Simulation summary

* B2 ScAg: r2SCAN meta-GGA N_3d(EF) of Sc in states/(eV·Sc atom) 0.89, N_4d(EF) of Ag in states/(eV·Ag atom) 0.063
* Th2Pd2In (P4/mbm): r2SCAN meta-GGA N_6d(EF) of Th in states/(eV·Th atom) 0.89, N_5f(EF) of Th in states/(eV·Th atom) 0.26, N_4d(EF) of Pd in states/(eV·Pd atom) 0.12, N_5s(EF) of In in states/(eV·In atom) 0.031, N_5p(EF) of In in states/(eV·In atom) 0.51
* Pd2Ag2Bi (C2/m): r2SCAN meta-GGA N_4d(EF) of Pd in states/(eV·Pd atom) 0.27, N_4d(EF) of Ag in states/(eV·Ag atom) 0.056, N_6s(EF) of Bi in states/(eV·Bi atom) 0.070, N_6p(EF) of Bi in states/(eV·Bi atom) 0.57
* monoclinic PdV₂Se₂S₄ (No. 12): r2SCAN+rVV10 N_4d(EF) of Pd in states/(eV·Pd atom) 0.15, N_3d(EF) of V in states/(eV·V atom) 0.44, N_4p(EF) of Se in states/(eV·Se atom) 0.13, N_3p(EF) of S in states/(eV·S atom) 0.088
* BaSrAu2As2 (P-3m1): r2SCAN+rVV10 N_5d(EF) of Ba in states/(eV·Ba atom) 0.014, N_4d(EF) of Sr in states/(eV·Sr atom) 0.009, N_5d(EF) of Au in states/(eV·Au atom) 0.017, N_4s(EF) of As in states/(eV·As atom) 0.003, N_4p(EF) of As in states/(eV·As atom) 0.053
* rhombohedral MgMnCr₂Se₆ (No. 146): r2SCAN meta-GGA N_3d(EF) of Mn in states/(eV·Mn atom) 0.052, N_3d(EF) of Cr in states/(eV·Cr atom) 0.047, N_4p(EF) of Se in states/(eV·Se atom) 0.029
* monoclinic Nb₃WB₄ (No. 6): r2SCAN meta-GGA N_4d(EF) of Nb in states/(eV·Nb atom) 0.45, N_5d(EF) of W in states/(eV·W atom) 0.46, N_2p(EF) of B in states/(eV·B atom) 0.074
* orthorhombic MnFeB (No. 62): r2SCAN meta-GGA N_3d(EF) of Mn in states/(eV·Mn atom) 0.41, N_3d(EF) of Fe in states/(eV·Fe atom) 0.46, N_2p(EF) of B in states/(eV·B atom) 0.13
* cubic YPb₃ (No. 221): r2SCAN meta-GGA N_4d(EF) of Y in states/(eV·Y atom) 0.70, N_6s(EF) of Pb in states/(eV·Pb atom) 0.095, N_6p(EF) of Pb in states/(eV·Pb atom) 0.51
* tetragonal NbPt₂Cu (No. 139): r2SCAN meta-GGA N_4d(EF) of Nb in states/(eV·Nb atom) 1.01, N_5d(EF) of Pt in states/(eV·Pt atom) 0.19, N_3d(EF) of Cu in states/(eV·Cu atom) 0.071
* Ca2Os3B5 (C2): r2SCAN meta-GGA N_3d(EF) of Ca in states/(eV·Ca atom) 0.30, N_5d(EF) of Os in states/(eV·Os atom) 0.47, N_2p(EF) of B in states/(eV·B atom) 0.16
* orthorhombic Y₂ScNi (No. 62): r2SCAN meta-GGA N_4d(EF) of Y in states/(eV·Y atom) 1.00, N_3d(EF) of Sc in states/(eV·Sc atom) 1.18, N_3d(EF) of Ni in states/(eV·Ni atom) 0.38
* LaScP (P4/nmm): r2SCAN meta-GGA N_5d(EF) of La in states/(eV·La atom) 0.32, N_4f(EF) of La in states/(eV·La atom) 0.066, N_3d(EF) of Sc in states/(eV·Sc atom) 0.65, N_3p(EF) of P in states/(eV·P atom) 0.060
* Y5HfRh6 (Immm): r2SCAN meta-GGA N_4d(EF) of Y in states/(eV·Y atom) 0.34, N_5d(EF) of Hf in states/(eV·Hf atom) 0.43, N_4d(EF) of Rh in states/(eV·Rh atom) 0.51
* orthorhombic Ba₂Rh₅Ge₄ (No. 69): r2SCAN meta-GGA N_5d(EF) of Ba in states/(eV·Ba atom) 0.36, N_4d(EF) of Rh in states/(eV·Rh atom) 0.51, N_4s(EF) of Ge in states/(eV·Ge atom) 0.064, N_4p(EF) of Ge in states/(eV·Ge atom) 0.42
* tetragonal SrPdAgAs₂ (No. 129): r2SCAN meta-GGA N_4d(EF) of Sr in states/(eV·Sr atom) 0.14, N_4d(EF) of Pd in states/(eV·Pd atom) 0.26, N_4d(EF) of Ag in states/(eV·Ag atom) 0.081, N_4s(EF) of As in states/(eV·As atom) 0.021, N_4p(EF) of As in states/(eV·As atom) 0.40